{"compound": "Hf4AgZn", "space_group": "P4/mmm, tetragonal", "method": "r²SCAN", "conventional cell volume [Å³]": 119.9, "number of atoms in the cell": 6}